First-principles data

formula, symmetry, system, functional, directionally averaged κL at 300 K from the r2SCAN phonon BTE with one element's mass altered [W/mK], "lattice thermal conductivity along the most conductive direction at 300 K (BTE, r2SCAN, atomic mass of one element changed) [W/mK]", "lattice thermal conductivity along the least conductive direction at 300 K (BTE, r2SCAN, one element's atomic mass modified) [W/mK]", ratio of maximum to minimum directional lattice thermal conductivity at 300 K from the Boltzmann transport equation with r2SCAN and an altered atomic mass for one element, "orientationally averaged lattice thermal conductivity κl at 300 K with monoisotopic elements and mass substitution on one species (Peierls–Boltzmann equation, r2SCAN) [W/mK]", r²SCAN BTE mode-averaged phonon linewidth normalized by frequency at 300 K with mass substitution on one element [%]
zircon-type YAsO4, -, "temperature: 300, mass of: As, mass: 31.0", "Boltzmann equation in r2SCAN, with As's mass set to 31", 13.31, 16.29, 11.83, 1.38, 13.33, 1.38
Cu2CdSiS4, Pmn21, "temperature: 300, mass of: Si, mass: 69.7", "Boltzmann equation in r2SCAN, with Si's mass set to 69.7", 4.15, 4.57, 3.50, 1.31, 4.19, 2.97
La2Sn2O7, Fd-3m, "temperature: 300, mass of: La, mass: 164.9", "Boltzmann equation in r2SCAN, with La's mass set to 164.9", 6.77, 6.77, 6.77, 1.00, 6.80, 2.10